Calculated properties

[DFT (r2SCAN)] IrSi3P3 in No. 4: atomisation energy per atom including spin-orbit effects = 4.85 eV/atom
[r2SCAN+rVV10] Rb2NaInSb2 in No. 72: a-axis electron effective mass = 0.63 m0, electron m* (∥ c) = 1.5 m0, electron effective mass along b = 1.8 m0
[r2SCAN and r2SCAN+rVV10] La3AlSe6 in No. 36: highest LO frequency of the IR-active modes = 381 cm⁻¹
[DFT (r2SCAN)] Ca2InTaO6 in No. 12: Bader partial charge averaged over Ca sites = 1.62 e, Bader partial charge averaged over In sites = 1.99 e, Bader partial charge averaged over Ta sites = 3.01 e, Bader partial charge averaged over O sites = -1.37 e
[r2SCAN+rVV10] Hf2SnO6 in No. 14: atomic volume = 12 A^3/atom
[HSE06 with r2SCAN's spin-orbit shift] MoS2 on HfSe3: calculated Eg(bottom layer) = 1.05 eV, calculated Eg(top layer) = 2.07 eV
[Boltzmann equation in r2SCAN, with K's mass set to 204.4] KTaO3 in No. 221, temperature: 300, mass of: K, mass: 204.4: wave-like tunneling fraction of the lattice thermal conductivity at 300 K from the Boltzmann transport equation in r2SCAN with the mass of one element altered = 6.19 %, 4-phonon to total scattering rate ratio τ_4ph⁻¹/τ_tot⁻¹ for heat-carrying modes with one element's mass rescaled (phonon BTE, r2SCAN, 300 K) = 23.7 %, κ-weighted median phonon MFP at 300 K with mass substitution on one element (Boltzmann transport, r2SCAN meta-GGA) = 6.4 nm, κL along a at 300 K (BTE, r2SCAN, one element's mass modified) = 9.12 W m⁻¹ K⁻¹, κL along b at 300 K (r2SCAN, phonon BTE, modified mass for one element) = 9.12 W m⁻¹ K⁻¹, κL along c at 300 K (r2SCAN BTE, mass of one atomic species changed) = 9.12 W m⁻¹ K⁻¹
[rVV10] ZrHf2S2Se4 in No. 156: electron effective mass m* = 0.61 m0
[r2SCAN+U+rVV10 shifted to the HSE06 gap] FeRu2(CO)6Cl6·8H2O in No. 2: photon energy hν at the 1 per micron onset of direct absorption = 4.45 eV, calculated absorption onset energy minus bandgap = 1.68 eV, photon energy hν at the 10 per micron onset of direct absorption = 4.60 eV, α at 589 nm (direct transitions only) = 0.00 per μm, maximum theoretical PV efficiency for a 0.5-micrometer-thick absorber (direct absorption only) = 0.3 %
[hybrid DFT (HSE06)] Na2CaSnTe4 in No. 10: calculated band gap Eg = 0.0 eV
[r2SCAN+rVV10] tetragonal MnPt (101)/rhombohedral CaSnO3 (0001) interface: closest atomic contact across the interface = 2.38 Å, interface dipole = 4.25 eV
[DFT (r2SCAN)] Ag0.9Cu0.1AlO2 in No. 166, chemically disordered alloy: atomic volume = 11 A^3/atom
[r2SCAN+rVV10 with HSE06 band edges] AsSF in P21/m, As on S's site: acceptor ionization energy (-1/0) = 2.13 eV, (-1/0) acceptor level below the conduction band = 1.32 eV
[r2SCAN+U] V2P3O10 in No. 11: E above hull = 17 meV/atom, density = 3.37 g/cc
[DFT (r2SCAN)] NaAuS4O14 in P21/c: m* of holes at 12° from the a-axis = 6.7 m0, hole effective mass along the b axis = 13 m0, m* of holes at 12° from the normal to (001) = 22 m0
[DFT (r2SCAN)] Sr3Zn8Al3 in Immm: CIELAB lightness L* = 86, a* value = 1, b* (CIELAB color) = 0.00, C* (CIELAB color) = 1